Calculated properties

Compound & Space group & Functional & Result \\
\hline
Ba$_2$ZrTiO$_6$ & P4mm, #99 & DFT-r2SCAN & unit-cell volume 139.6 Å³; number of atoms in the cell 10 \\
Fe$_2$P$_2$O$_7$ (iron(II) pyrophosphate) & P$\bar{1}$, #2 & r2SCAN+U & unit-cell volume 123.3 Å³; number of atoms in the cell 11; volume per atom 11.21 Å³ \\
Bi2TeSe5 & Cmcm & r2SCAN+D4 & unit-cell volume (32 atoms) 1084 Å³ \\
BaSn$_2$O$_3$ & C2/c, #15 & DFT-r2SCAN & unit-cell volume 501.8 Å³; number of atoms in the cell 24 \\
Ga$_4$N$_3$F$_3$ & Cm, #8 & SevenNet-0 (machine-learned potential) & unit-cell volume (Z = 2) 232.7 Å³ \\
Ba2PbSnO6 & C2/m & DFT-r2SCAN & unit-cell volume 298.6 Å³; number of formula units Z 2; volume per atom 14.93 Å³ \\
AgBiCu$_{15}$Ga$_8$Al$_7$Te$_{32}$ & P$\bar{4}$, #81 & HSEsol & unit-cell volume 1748 Å³; number of formula units Z 1 \\
CuNiP2O7 & C2 & r2SCAN+U & unit-cell volume 234.1 Å³; number of atoms in the cell 22 \\
Mg$_4$LaIn$_3$ & P4/mmm, #123 & optB86b-vdW & unit-cell volume (8 atoms) 208.2 Å³ \\
Zr$_3$RhCo$_2$Tl$_3$ & P$\bar{6}$2c, #190 & DFT-PBE & unit-cell volume (18 atoms) 342.2 Å³; volume per atom 19.01 Å³ \\
La$_5$CrPb$_3$ & P$\bar{6}$2m, #189 & DFT-r2SCAN & unit-cell volume (18 atoms) 585.5 Å³ \\
Mg$_2$Cd$_2$Zn$_2$Se$_5$S & C2, #5 & DFT-PBEsol & unit-cell volume (Z = 2) 596.1 Å³ \\